First-principles data

| Crystal | Symmetry | Functional | Remark | Result |
|---|---|---|---|---|
| CaYPt2 | Fm-3m, No. 225 | HSE12s+SOC | - | volume of the conventional unit cell (16 atoms) 334.5 Å³; volume per atom 20.91 Å³ |
| ScPdZnAl | F-43m, No. 216 | PET-OMAD-S (machine-learned potential) | - | volume of the conventional unit cell 250.8 Å³; number of atoms in the cell 16; volume per atom 15.68 Å³ |
| YZr3N4 | Pm-3m, No. 221 | r²SCAN | - | volume of the conventional unit cell (Z = 1) 100.8 Å³; volume per atom 12.60 Å³ |
| Ba3SrB8S16 | P222, No. 16 | r²SCAN | - | volume of the conventional unit cell 590.8 Å³; number of formula units Z 1; volume per atom 21.10 Å³ |
| Mg2SnSe4 | P2/m, No. 10 | r²SCAN+rVV10 | - | volume of the conventional unit cell 1136 Å³; number of formula units Z 7; volume per atom 23.18 Å³ |
| K2PdHg2 | Cmce, No. 64 | optB86b-vdW | - | volume of the conventional unit cell 598.4 Å³; number of formula units Z 4; volume per atom 29.92 Å³ |
| Sr7HgTa32O88 | C2, No. 5 | r²SCAN | - | volume of the conventional unit cell 3364 Å³; number of formula units Z 2 |
| Nb2W2O11 | R-3m, No. 166 | HSE06+D3 | - | volume of the conventional unit cell (hexagonal axes) 703.0 Å³; number of atoms in the cell 45; volume per atom 15.62 Å³ |
| Ag4In4Te3Se5 | P1 | r²SCAN | - | volume of the conventional unit cell (16 atoms) 483.9 Å³ |
| SrSO2 | Aea2, No. 41 | SevenNet-0 (machine-learned potential) | - | volume of the conventional unit cell (Z = 4) 268.8 Å³ |
| fluorite-type PtSn2 | Fm-3m | PBEsol | - | volume of the conventional unit cell 268.6 Å³; number of formula units Z 4 |
| ZrPt2S6 | C2/m, No. 12 | r²SCAN+D3(BJ) | - | volume of the conventional unit cell 361.1 Å³; number of formula units Z 2 |
| Sr3MgNb2O9 | P-3m1, No. 164 | PBE | - | volume of the conventional unit cell (Z = 1) 197.4 Å³ |
| Mg2SiGeO6 | Cm, No. 8 | rigid-ion Morse (force field) | doubtful: it relaxed to a cell whose proportions differ from the given one's by over 8% | volume of the conventional unit cell 209.6 Å³; number of atoms in the cell 20 |
| CaMn2Si2 | I4/mmm | r²SCAN | - | volume of the conventional unit cell (10 atoms) 175.8 Å³ |
| Sc4NiPd2Zn | R-3m, No. 166 | MACE-MPA-0 (machine-learned potential) | - | volume of the conventional unit cell (hexagonal axes) 426.3 Å³; number of atoms in the cell 24; volume per atom 17.76 Å³ |
| chalcopyrite CuGaSe2 | I-42d, No. 122 | LDA | - | volume of the conventional unit cell 334.5 Å³; number of atoms in the cell 16 |
| Zn2Mn3O8 | C2/m, No. 12 | PBEsol | - | volume of the conventional unit cell 262.7 Å³; number of formula units Z 2 |
| YNiNbO5 | Imm2, No. 44 | r²SCAN+U | - | volume of the conventional unit cell (16 atoms) 235.0 Å³ |
| BaMnSn | P4/nmm, No. 129 | PET-OMat-S (machine-learned potential) | - | volume of the conventional unit cell (Z = 2) 190.0 Å³ |
| Hf6PtC4 | C2/m, No. 12 | r²SCAN+rVV10 | - | volume of the conventional unit cell (22 atoms) 329.1 Å³; volume per atom 14.96 Å³ |
| RbCuCl3 | C2/c, No. 15 | r²SCAN+U+rVV10 | - | volume of the conventional unit cell 989.6 Å³; number of atoms in the cell 40 |
| Ca2Pt5Be4 | Fmmm | r²SCAN | - | volume of the conventional unit cell 688.6 Å³; number of atoms in the cell 44 |
| CuAu-ordered Ga2PAs | P-4m2 | PBE | - | volume of the conventional unit cell 88.94 Å³; number of formula units Z 1 |